r²SCAN predicts that RuAuZn intermetallic in P4/nmm, no. 129 has an optical absorption per unit volume of a small spherical particle in water between 400 and 700 nm of 10 μm²/μm³ and an optical absorption per unit volume of a small spherical particle in water between 700 and 1350 nm of 3.1 μm²/μm³.
r²SCAN gives YAgAu2Al2 intermetallic in P-3m1, no. 164 an optical absorption per unit volume of a small spherical particle in water between 400 and 700 nm of 24 μm²/μm³ and an optical absorption per unit volume of a small spherical particle in water between 700 and 1350 nm of 4.3 μm²/μm³.
r²SCAN gives Ta3Sb2S6 in P63/mcm an optical absorption per unit volume of a small spherical particle in water between 400 and 700 nm of 12 μm²/μm³ and an optical absorption per unit volume of a small spherical particle in water between 700 and 1350 nm of 4.4 μm²/μm³.
r²SCAN gives BaLaPd4In2 intermetallic in P-6m2, no. 187 an optical absorption per unit volume of a small spherical particle in water between 400 and 700 nm of 27 μm²/μm³ and an optical absorption per unit volume of a small spherical particle in water between 700 and 1350 nm of 6.0 μm²/μm³.
r²SCAN predicts that Pd4CuTe in Cmcm has an optical absorption per unit volume of a small spherical particle in water between 400 and 700 nm of 18 μm²/μm³ and an optical absorption per unit volume of a small spherical particle in water between 700 and 1350 nm of 4.4 μm²/μm³.
r²SCAN predicts that PuZnPN in R-3m, no. 166 has an optical absorption per unit volume of a small spherical particle in water between 400 and 700 nm of 10 μm²/μm³ and an optical absorption per unit volume of a small spherical particle in water between 700 and 1350 nm of 7.3 μm²/μm³.
r²SCAN predicts that La2Ni intermetallic in P-62m, no. 189 has an optical absorption per unit volume of a small spherical particle in water between 400 and 700 nm of 14 μm²/μm³ and an optical absorption per unit volume of a small spherical particle in water between 700 and 1350 nm of 5.0 μm²/μm³.
r²SCAN predicts that Hf3Co2Rh intermetallic in P4/mmm, no. 123 has an optical absorption per unit volume of a small spherical particle in water between 400 and 700 nm of 12 μm²/μm³ and an optical absorption per unit volume of a small spherical particle in water between 700 and 1350 nm of 8.4 μm²/μm³.
r²SCAN predicts that Mg3HfZr3 in P63/m has an optical absorption per unit volume of a small spherical particle in water between 400 and 700 nm of 13 μm²/μm³ and an optical absorption per unit volume of a small spherical particle in water between 700 and 1350 nm of 4.7 μm²/μm³.
r²SCAN predicts that Sc4FePd3 intermetallic in P4/mmm, no. 123 has an optical absorption per unit volume of a small spherical particle in water between 400 and 700 nm of 28 μm²/μm³ and an optical absorption per unit volume of a small spherical particle in water between 700 and 1350 nm of 6.3 μm²/μm³.
r²SCAN predicts that La2NiIrGe4 in Amm2 has an optical absorption per unit volume of a small spherical particle in water between 400 and 700 nm of 17 μm²/μm³ and an optical absorption per unit volume of a small spherical particle in water between 700 and 1350 nm of 7.2 μm²/μm³.
r²SCAN+rVV10 gives Ba6PSe2Br3 in C2/m, no. 12 an optical absorption per unit volume of a small spherical particle in water between 400 and 700 nm of 5.7 μm²/μm³ and an optical absorption per unit volume of a small spherical particle in water between 700 and 1350 nm of 28 μm²/μm³.